- GaAlN₂ [R3̄m, No. 166], uniaxially strained by +0.8% along [112̄0]: HSE03 calculated band-gap energy 3.36 eV
- La3Zn4Si2 [P-62m], on the lattice of Sc3Zn4Si2: r2SCAN+SOC calculated band-gap energy 0.00 eV
- Cs₂BaCd₂S₄ [C2/m, No. 12]: HSE06 calculated band-gap energy 2.85 eV
- Ta₃W₂N₅ [P6̄m2, No. 187], using the Ta₃Nb₂N₅ cell parameters: OFR2 calculated band-gap energy 0.00 eV
- YAlS3 [Ama2]: HSE06 calculated band-gap energy 3.28 eV
- caesium tantalate [Cmmm, No. 65]: r2SCAN calculated band-gap energy 2.44 eV
- KCd₂MnBr₈ [P1̄, No. 2]: HSE06 calculated band-gap energy 0.88 eV
- Mg₂Cd₂S₃Se(010) [Cm, No. 8], thickness t = 4.1 Å: HSE06 calculated band-gap energy 3.74 eV
- Li6UO6 [R-3m]: DD-RSH-CAM calculated band-gap energy 6.58 eV
- Cs₂AuAs [Cmcm, No. 63], (001) in-plane biaxial strain of +1.5%, no out-of-plane cell relaxation: r2SCAN calculated band-gap energy 1.13 eV
- C₁₇H₁₁Br₂NO₂ [P1̄, No. 2]: r2SCAN+rVV10 calculated band-gap energy 1.25 eV
- PaP₂O₆F₂ [P3̄m1, No. 164]: r2SCAN+rVV10 calculated band-gap energy 1.39 eV